DFT results

[r2SCAN meta-GGA] Bi₂Ti (space group Fddd), (101) surface plane: work function Φ = 4.17 eV
[r2SCAN+rVV10] CaSb2Te4 (space group R-3m): calculated band-gap energy = 0.67 eV
[HSE06 hybrid DFT] NaCaAlF6·H2O (space group P21/c): calculated direct band gap = 9.09 eV, bandgap calculated with spin–orbit coupling (SOC) = 9.09 eV
[r2SCAN meta-GGA] SnSi₉ (space group I-4): lattice parameter a = 8.761 Å, lattice parameter c = 5.550 Å
[r2SCAN meta-GGA] RhEuSr₃O₆ (space group R-3c): E_above_hull = 0.0 meV/atom, E_coh = 5.38 eV atom⁻¹, density = 6.42 g/cm³
[r2SCAN meta-GGA] AuRu₂Zr₃ (space group P4/mmm) (remark: metallic, and in good metals electrons carry most of the heat): bulk-to-shear modulus ratio = 3.00, longitudinal sound velocity = 4.91 km/s, transverse sound velocity = 2.36 km/s, average sound speed v_avg = 2.65 km/s, Debye temp. = 300 K, κ_min = 0.77 W m⁻¹ K⁻¹
[r2SCAN meta-GGA] FeRh2Zn (space group P4/mmm): magnitude of C_Q(Zn) = 1.03 MHz, highest-frequency Zn NQR line = 0.309 MHz
[HSE06+D3] Al₂Gd (space group Fd-3m): formation energy from the elements = -0.61 eV atom⁻¹
[r2SCAN meta-GGA] Al₂Ge₂O₇ (space group P2₁/c): electron Fröhlich coupling constant = 2.21, electron polaron binding energy E_p = 145 meV, polaron-renormalized electron effective mass = 0.61 mₑ, mean LO phonon frequency ω_LO = 64 meV
[r2SCAN meta-GGA] Al₁₂Ga₄As₁₅Te (space group I-43m), (321) surface plane (remark: perhaps lowered by a distortion): surface energy σ = 0.87 J m-2
[r2SCAN+rVV10] RbTlHg2Br6 (space group C2/c): zz component of the Rb electric-field-gradient tensor in its principal axis system = -3.74 ×10²¹ V/m², (V_xx − V_yy)/V_zz at the Rb site = 0.30, magnitude of C_Q(Rb) = 12.1 MHz, highest-frequency Rb NQR line = 6.12 MHz, zz component of the Tl electric-field-gradient tensor in its principal axis system = 8.09 ×10²¹ V/m², (V_xx − V_yy)/V_zz at the Tl site = 0.98
[r2SCAN meta-GGA] SrRh6Se8 (space group R-3): interband part of Im ε(ω) at a photon energy of 0.5 eV = 25, interband part of Im ε(ω) at a photon energy of 0.75 eV = 29, interband part of Im ε(ω) at a photon energy of 1 eV = 18, interband part of Im ε(ω) at a photon energy of 1.25 eV = 20, interband part of Im ε(ω) at a photon energy of 1.5 eV = 19, interband part of Im ε(ω) at a photon energy of 2 eV = 18
[DFT (PBEsol)] TiLi₂N₂ (space group P-3m1): lowest zone-center optical phonon frequency (negative if imaginary) = 143.4 cm⁻¹, average ε_∞ = 10.14, long-wavelength index of refraction (isotropic average) = 3.185
[r2SCAN meta-GGA] Ba3ScPtBi4 (space group C2/m), no spin: density = 7.36 g/cm³, E_coh = 3.70 eV atom⁻¹, density of states at the Fermi level = 0.118 per eV per atom
[r2SCAN with HSE06 band edges] platinum monosulfide (space group P4₂/mmc), arsenic replacing sulfur: acceptor ionization energy (0/-) = 0.08 eV, (0/-) CTL below the CBM = 1.58 eV
[r2SCAN meta-GGA] Ba2TaN3 (space group C2/c), neutral Ba vacancy, site 8f at 0.25 0.2 0.86, Ba-rich: unrelaxed defect formation energy = 6.69 eV, net moment change = 2 μB
[r2SCAN+rVV10] P63/mmc MnAs(10-10) on Fm-3m Au(111): work of separation (WoS) = 1.59 J m-2, minimum interfacial distance = 2.46 Å, ΔΦ (MnAs relative to Au) = -0.382 eV
[r2SCAN+U] WMgF₆ (space group R-3): dν/dP of the highest-wavenumber mode = -2.9 cm-1/GPa, Grüneisen parameter of the highest-frequency mode = -0.08, lowest Grüneisen parameter among modes from 50 cm-1 upward = -0.4, K = 17 GPa
[r2SCAN with HSE06 band edges] CsMgH3 (space group R-3m), interstitial Li, in equilibrium with the phases into which the crystal would decompose (remark: further charges may be stable): energy of formation for net charge +1 with the electron chemical potential at the VBM = -1.71 eV
[r2SCAN meta-GGA] Rh₇Ge (space group Fm-3m): zz component of the Ge electric-field-gradient tensor in its principal axis system = 0.00 ×10²¹ V/m²
[r2SCAN meta-GGA] Ge₃Si (space group P-4m2): combined compliance S11 + S12 (0 K) = 6.63 1/TPa, elastic compliance constant s13 at T = 0 K = -2.30 1/TPa, elastic compliance constant s33 at T = 0 K = 8.99 1/TPa
[HSE06 hybrid DFT] hafnium zirconate (space group Pc), pair made of hydrogen in an interstitial position and silicon replacing hafnium, an ordered alloy (remark: shallow levels aren't counted): max. stable charge state = 1 e, q_min (most negative stable charge) = -1 e
[r2SCAN meta-GGA] CoSmGe₂ (space group Cmcm): rms displacement u_rms of Sm along [100] at T = 298 K = 0.079 Å, root-mean-square displacement of samarium atoms along b at 298 K = 0.075 Å, rms displacement of Sm along c at 298 K = 0.081 Å, rms displacement u_rms of Co along [100] at T = 298 K = 0.085 Å, root-mean-square displacement of cobalt atoms along b at 298 K = 0.074 Å, rms displacement of Co along c at 298 K = 0.081 Å
[WC] CaPbS₂ (space group R-3m) (remark: without LO-TO splitting): highest optical phonon frequency at Γ = 251 cm⁻¹